Calculated properties

[r2SCAN+rVV10] NiSe (space group #164): cell volume V = 73.76 Å³, number of formula units Z = 2
[r²SCAN] BaPd3Si2 (space group C2/m): cell volume V (24 atoms) = 458.2 Å³, volume per atom = 19.09 Å³